Calculated properties

According to r²SCAN+rVV10, beta-FeSe (P4/nmm) (at 300 K) has a lattice thermal conductivity (k_L) of 6.5 W m⁻¹ K⁻¹, a lattice thermal conductivity κ_l in the absence of isotopic disorder of 6.6 W m⁻¹ K⁻¹, a κ_ph with boundary scattering for 100 nm grains of 4.3 W m⁻¹ K⁻¹, a phonon thermal diffusivity D_ph of 3.5 mm²/s, a C_V of 1.85 MJ/(m³ K) and a heat-capacity-weighted anharmonic linewidth (% of frequency) of 1.5.
According to rVV10, IrMnTe4 (P2/m) (remark: without LO-TO splitting) has a top zone-centre optical mode of 211 cm^-1.
According to r²SCAN+rVV10, the fcc Ag (110)/monoclinic Bi2In4S9 (001) interface, coincidence cell 3 (remark: this method failed a lab check: work of separation) has an ideal work of separation of 1.07 J/m2.
According to r²SCAN+U, VSb(PO4)2 (P2_1/m, no. 11) has a formation energy per atom of -2.27 eV per atom.